{"compound": "Ti3W5", "space_group": "Cmmm", "method": "DFT (PBEsol)", "Debye temperature from elastic constants [K]": 293.4}
{"compound": "MgY3Ir2RhZn2", "space_group": "Amm2", "method": "DFT (PBEsol)", "Debye temperature from elastic constants [K]": 263.4}
{"compound": "TaNb2Au6Al3", "space_group": "Cmmm", "method": "DFT (PBEsol)", "Debye temperature from elastic constants [K]": 260.7}
{"compound": "Zr3Au", "space_group": "P4/mmm", "method": "DFT (PBEsol)", "Debye temperature from elastic constants [K]": 270.8}
{"compound": "NbW4Mo2", "space_group": "Fmm2", "method": "DFT (PBEsol)", "Debye temperature from elastic constants [K]": 387.2}
{"compound": "Sc2InAl2N5", "space_group": "R3m", "method": "DFT (PBEsol)", "Debye temperature from elastic constants [K]": 784.7}
{"compound": "As4Te4SeS", "space_group": "P2/m", "method": "rVV10", "Debye temperature from elastic constants [K]": 219.5}